{"formula": "NbF4 (niobium(IV) fluoride)", "sg": "I4/mmm", "case": "+1% uniaxial deformation along [100]", "xc": "DFT-HSE06", "density of states within about 0.2 eV of the Fermi energy [states/eV per atom]": 0.259}
{"formula": "Hf4InSnB2", "sg": "P-6m2", "xc": "DFT-r2SCAN", "DOS at EF with SOC [per eV per atom]": 0.39}
{"formula": "Cs2PtI4Br2", "sg": "I4/mmm", "xc": "r2SCAN+rVV10", "5p orbital population per Cs atom (occupied states)": 6.0, "Cs 5p-band center vs. VBM (occupied states) [eV]": -7.44, "5d orbital population per Pt atom (occupied states)": 8.5, "Pt 5d-band center vs. VBM (occupied states) [eV]": -3.80, "5p orbital population per I atom (occupied states)": 5.3, "I 5p-band center vs. VBM (occupied states) [eV]": -1.73}
{"formula": "Al2Ti2GeO9", "sg": "C2/m", "case": "Li_i (q = 0) center, 56-site supercell, all Δμ = 0 relative to the elemental phases", "xc": "MACE-MPA-0 (machine-learned potential)", "formation enthalpy [eV]": -2.47}